{"compound": "Cs3Al12O5N9", "space_group": "P-42m", "method": "r²SCAN+rVV10", "magnetic moment per formula unit [μB]": 0.00}
{"compound": "LiFeSi2O6", "space_group": "P-4", "method": "r²SCAN+U", "total magnetic moment [μB per formula unit]": 0.00}
{"compound": "Li4PdHg2Cd", "space_group": "I4/mmm", "method": "DFT (r2SCAN)", "net magnetic moment [μB/formula unit]": 0.00}
{"compound": "Y4GaS3", "space_group": "I4/mmm", "method": "DFT (r2SCAN)", "magnetic moment [μB/formula unit]": 0.00}
{"compound": "Gd3IrNi", "space_group": "C2/m", "method": "PBE+U", "remark": "another spin order may be lower", "magnetic moment [μB/formula unit]": 22.21}
{"compound": "LuCoPO", "space_group": "P4/nmm", "method": "rMS-RPBEl", "total spin moment [μB per formula unit]": 0.48}
{"compound": "NaMg2As2H", "space_group": "P4mm", "method": "DFT (PBE)", "net moment [μB per formula unit]": 0.00}
{"compound": "FeSb2F8", "space_group": "P-1", "method": "r²SCAN+U+rVV10", "magnetic moment [μB/formula unit]": 0.00}
{"compound": "selenium(IV) oxide", "space_group": "Ama2", "method": "r²SCAN+rVV10", "net magnetic moment [μB per formula unit]": 0.00}
{"compound": "monocalcium aluminate", "space_group": "P21/m", "method": "r²SCAN+rVV10", "total magnetic moment per formula unit [μB]": 0.00}
{"compound": "RbCu2VS4", "space_group": "Ama2", "method": "DFT (PBE)", "magnetic moment per formula unit [μB]": 0.00}
{"compound": "CoFeAl", "space_group": "I4mm", "method": "AM05+SOC", "remark": "another spin order may be lower", "total spin moment [μB per formula unit]": 3.15}
{"compound": "Ba2CoMoO6", "space_group": "Fm-3m", "method": "DFT (r2SCAN)", "remark": "other calculations of this phase find no net moment", "total magnetic moment [μB per formula unit]": 3.0}
{"compound": "KFe2As2", "space_group": "I4/mmm", "method": "DFT (PBE)", "remark": "other calculations of this phase find no net moment", "net moment per formula unit [μB]": 1.55}
{"compound": "La3PbH", "space_group": "Pm-3m", "method": "DFT (PBEsol)", "total magnetic moment per formula unit [μB]": 0.00}
{"compound": "Pb2FeTaO6", "space_group": "P4/mmm", "method": "OFR2", "remark": "not the ground state", "total magnetic moment [μB/formula unit]": 4.27}
{"compound": "TiZnAl2", "space_group": "I-4m2", "method": "DFT (r2SCAN)", "remark": "the magnetic order is undecided", "net magnetic moment [μB/formula unit]": 0.00}
{"compound": "Zr8Ti2Sb7", "space_group": "P-31m", "method": "DFT (r2SCAN)", "total spin moment [μB per formula unit]": 0.00}
{"compound": "EuOs2B2", "space_group": "Fddd", "method": "PBE+U", "total magnetic moment per formula unit [μB]": 6.67}
{"compound": "V6Si4O17", "space_group": "P1", "method": "r²SCAN+U", "total magnetic moment per formula unit [μB]": 0.00}
{"compound": "HfPtSi", "space_group": "F-43m", "method": "DFT (r2SCAN)", "magnetic moment per formula unit [μB]": 0.00}
{"compound": "GdLaO2", "space_group": "C2/m", "method": "DFT (PBEsol)", "remark": "another spin order may be lower", "total spin moment [μB per formula unit]": 6.79}
{"compound": "Al3O3N", "space_group": "R-3m", "method": "DFT (r2SCAN)", "total magnetic moment per formula unit [μB]": 0.00}
{"compound": "V3CrO8", "space_group": "Cmmm", "method": "hybrid DFT (HSE06)", "remark": "another spin order may be lower", "net magnetic moment [μB per formula unit]": 5.00}